{"formula": "Ca2NiRh4Sb3", "sg": "P-4m2", "xc": "DFT (r2SCAN)", "magnitude of the Ni spin magnetic moment with spin-orbit coupling [μ_B]": 0.75, "net spin magnetisation including spin-orbit coupling [μB per formula unit]": 1.04}
{"formula": "NiMn2Te4", "sg": "Fd-3m", "xc": "DFT (r2SCAN)", "magnitude of the Ni spin magnetic moment with spin-orbit coupling [μ_B]": 0.83, "magnitude of the Mn spin magnetic moment with spin-orbit coupling [μ_B]": 3.92, "net spin magnetisation including spin-orbit coupling [μB per formula unit]": 6.30}
{"formula": "AgBi2F8", "sg": "C2/m", "xc": "DFT (r2SCAN)", "magnitude of the Ag spin magnetic moment with spin-orbit coupling [μ_B]": 0.48}
{"formula": "MnIr6Ga5", "sg": "Immm", "xc": "DFT (r2SCAN)", "magnitude of the Mn spin magnetic moment with spin-orbit coupling [μ_B]": 3.90, "magnitude of the Ir spin magnetic moment with spin-orbit coupling [μ_B]": 0.11}
{"formula": "Ac2MgCrO6", "sg": "P21/c", "xc": "r2SCAN+U", "magnitude of the Cr spin magnetic moment with spin-orbit coupling [μ_B]": 1.67, "net spin magnetisation including spin-orbit coupling [μB per formula unit]": 2.00}
{"formula": "LiTl2TiCl6", "sg": "C2/m", "xc": "r2SCAN+U+rVV10", "magnitude of the Ti spin magnetic moment with spin-orbit coupling [μ_B]": 0.82}
{"formula": "NpO2F2", "sg": "R-3m", "xc": "r2SCAN+rVV10", "magnitude of the Np spin magnetic moment with spin-orbit coupling [μ_B]": 0.69}
{"formula": "MgPaI6", "sg": "C2/m", "xc": "r2SCAN+rVV10", "magnitude of the Pa spin magnetic moment with spin-orbit coupling [μ_B]": 0.95, "net spin magnetisation including spin-orbit coupling [μB per formula unit]": 0.94}